DFT-r2SCAN predicts that the In0.5Ga0.5As/InP(001) interface has a valence band offset of In0.5Ga0.5As with respect to InP of 0.36 eV and a conduction band offset of In0.5Ga0.5As with respect to InP of -0.40 eV.